Calculated properties

r²SCAN+SOC gives Cu8SnGe [P422] a theoretical bandgap energy of 0.0 eV. r²SCAN gives AgSn [P21/m] a lowest ω_opt(Γ) (< 0 if imaginary) of 41.68 cm^-1. LDA+SOC predicts that AgYSSe [Cmm2] (uniaxially strained by +1.5% along [010]) has a theoretical bandgap energy of 0.7 eV. r²SCAN with spin–orbit coupling predicts that GaNi9Co2 [P4/mmm] has a spin magnetisation of 0.87 T. HSE06 gives Ga4SrO7 [C2/c] (uniaxially strained by +1.6% along [001]) a theoretical minimum vertical band gap of 4.382 eV, an energy difference ΔE with respect to the unstrained lattice of 1.691 meV per atom and a uniaxial tensile stress (negative in compression) of 2.371 GPa. Boltzmann equation in the hybrid HSE06+D3 predicts that HfSe2 (hafnium(IV) selenide) [P-3m1] (temperature: 300) has a HSE06-BTE ⟨κ_l⟩ at 300 K of 9.30 W/(m·K), a LTC in the most thermally resistive direction at 300 K from the phonon Boltzmann equation at the HSE06 level of 3.21 W/(m·K), a lattice thermal conductivity anisotropy ratio κ_max/κ_min at 300 K (BTE, HSE06) of 3.85, a HSE06 mean relative line width of the phonon modes at 300 K from the Peierls-Boltzmann equation of 2.19 % and an off-diagonal share of the lattice thermal conductivity at 300 K in an HSE06 BTE calculation of 0.75 %. r²SCAN predicts that CuAlGeSe4 [I-4] (remark: signs depend on the cell's orientation) has an electronic term of the EO tensor element r63 of -2.54 pm/V, an electronic term of the EO tensor element r41 of -2.68 pm/V, an electronic term of the EO tensor element r51 of -0.14 pm/V and an electronic term of the EO tensor element r13 of -0.14 pm/V. r²SCAN gives Sn2CaSr [Pmc21] an imaginary part of the dielectric constant due to interband transitions at 0.5 eV of 6.7, an imaginary part of the dielectric constant due to interband transitions at 0.75 eV of 7.2, an imaginary part of the dielectric constant due to interband transitions at 1 eV of 9.1, an imaginary part of the dielectric constant due to interband transitions at 1.25 eV of 8.4, an imaginary part of the dielectric constant due to interband transitions at 1.5 eV of 7.4 and an imaginary part of the dielectric constant due to interband transitions at 2 eV of 21. r²SCAN+rVV10 gives MoBiO3 [P-1] a formation energy from the elements of -1.6 eV atom⁻¹. PBEsol+DMFT predicts that Mo5NbTi [Fmm2] has a highest long-lived on-site d-electron moment in the paramagnetic (PM) phase of 0.188 μB, a largest instantaneous d-electron local moment of 1.762 μB and a ratio of the quasiparticle effective mass to the band mass of 1.133. HSE06 predicts that the (10-10) surface of hexagonal BaTiO3 [P63/mmc] (ending in 2 O over Ba2Ti2O2, from the bulk band edges) has a surface ionization potential of 5.6 eV. GGA-PBEsol predicts that the (110) NiCoAs surface [F-43m] (9.5 Å thick layer) has a density of states within about 0.2 eV of the Fermi energy of 0.660 states/eV per atom. HSE06, as a correction to r²SCAN+rVV10 predicts that the (0001) HoBr2F surface [P63/mmc] (remark: 4f levels left out) has a surface ionisation potential at the HSE06 level of 7.98 eV and a depth of the HSE06 conduction band edge below the vacuum level at the most stable surface of 3.03 eV. DD-RSH-CAM predicts that oxygen-site carbon in R-niobia (2a position with (x, y, z) = (0, 0, 0)) has a (+4/+3) defect level above the top of the valence band of 3.49 eV, a (+4/+3) defect level below the bottom of the conduction band of 1.54 eV, a (-1/-2) defect level above the top of the valence band of 4.34 eV and a (-1/-2) defect level below the bottom of the conduction band of 0.69 eV. r²SCAN predicts that the (001) In2AuEu surface [Cmcm] (a half layer of In termination above In) has a work function φ of 4.2 eV. r²SCAN gives ZnCaSi3O8 [P-1] (remark: without LO-TO splitting) an ω_max(Γ) of 1166 cm^-1. r²SCAN predicts that Au4Sc3Zr [I4mm] has a volume per atom of 20 Å³ per atom. HSE06 with spin–orbit coupling gives hole carriers in SnZrO4 [I41/a] a 900 K Seebeck coefficient when doped to 1e+18 carriers per cubic centimeter of 906 uV/K, a 900 K Seebeck coefficient when doped to 1e+19 carriers per cubic centimeter of 708 uV/K, a 900 K Seebeck coefficient when doped to 1e+20 carriers per cubic centimeter of 510 uV/K and a 900 K Seebeck coefficient when doped to 1e+21 carriers per cubic centimeter of 315 uV/K. SOGGA predicts that the (10-10) GaCoY surface [P-62m] (11.9 Å thick layer) (remark: doubtful: it includes the strain energy of another functional's geometry) has a surface energy σ of 1.8 J m⁻². r²SCAN gives CoNbTi [Cmcm] a Ti-site V_zz of 0.62 ×10²¹ V/m², an EFG asymmetry (Ti) of 0.86, a Ti quadrupolar coupling constant C_Q (absolute value) of 3.72 MHz, a frequency of the uppermost Ti NQR line of 0.734 MHz, a Nb-site V_zz of 0.92 ×10²¹ V/m² and an EFG asymmetry (Nb) of 0.51. r²SCAN with HSE06 band edges gives oxygen-site chlorine in orthorhombic aluminium molybdate (8d: 0.17, 0.14, 0.19) (remark: further charges may be stable) a zero-phonon line for hole capture in charge state 0 of 3.58 eV, a structural relaxation energy after a defect of charge 0 captures a hole of 1.18 eV, an average phonon energy ⟨ħω⟩ for hole trapping at a defect of charge 0 of 72 meV, a lower limit of the Huang-Rhys parameter for hole capture at q = 0 of 16.2, a classical nonradiative hole-trapping barrier (defect charge 0 before capture) of 1.22 eV and a PL peak position for radiative hole capture by the 0 charge state of 2.40 eV. r²SCAN predicts that RuYGe [I4/mmm] has a Drude plasma frequency of 2.74 eV, a root-mean-square Fermi velocity of 3.95 ×10⁵ m/s, a product of resistivity and mean free path of 27.4 ×10⁻¹⁶ Ω m², a minimum plasma energy ħω_p of 1.62 eV, a largest intraband plasma frequency of 3.16 eV and a ρλ along the most favorable axis of 21.4 ×10⁻¹⁶ Ω m². r²SCAN gives Nb6RuZn [Pm-3] a Nb-site V_zz of 12.0 ×10²¹ V/m², an EFG asymmetry (Nb) of 0.71, a Nb quadrupolar coupling constant C_Q (absolute value) of 92.9 MHz, a frequency of the uppermost Nb NQR line of 14.8 MHz, a Ru-site V_zz of 0.00 ×10²¹ V/m² and a Zn-site V_zz of 0.00 ×10²¹ V/m². r²SCAN gives InPd5Si [P4/mmm] a bulk modulus B of 168 GPa. r²SCAN predicts that In5NiSc3 [P-62m] has a mean ε2 over 800–2500 nm (interband only, no Drude term) of 32. r²SCAN gives the (11-2) surface of ThNiGe3 [P2/m] (no spin) a work function φ of 4.0 eV. r²SCAN predicts that LaSr3Si8 [P-4m2] has an average Bader volume of Sr of 18.6 Å^3, an average Bader volume of La of 23.0 Å^3 and an average Bader volume of Si of 24.0 Å^3. rigid-ion Morse (force field) gives BaO (baria) [F-43m] a volume per atom of 29 Å³ per atom. r²SCAN+rVV10 gives Nb3SeI6Cl [P3m1] a Nb 4d orbital occupancy per atom of 4.1, a DOS-weighted average of E − E_VBM over occupied Nb 4d states of -2.16 eV, a Se 4p orbital occupancy per atom of 4.2, a DOS-weighted average of E − E_VBM over occupied Se 4p states of -2.97 eV, an I 5p orbital occupancy per atom of 5.1 and a DOS-weighted average of E − E_VBM over occupied I 5p states of -2.92 eV. r²SCAN with spin–orbit coupling predicts that Ca4SeS3 [P2/c] has a spin-orbit split-off energy of 0.19 eV, a valence-band spin splitting Δ_v of 0.00 meV, a spin-splitting parameter α of the valence band of 0.00 eV Å, a conduction-band spin splitting of 0.00 meV and a CB spin-splitting coefficient α of 0.00 eV Å. r²SCAN gives InAg3F7 [Cm] a total magnetic moment per atom of 0.1 μ_B/atom. r²SCAN predicts that V2Ca2S3O3 [Fmm2] (remark: not the ground state; doubtful: it relaxed to a cell whose proportions differ from the given one's by over 8%) has a total magnetic moment per atom of 0.2 μ_B/atom.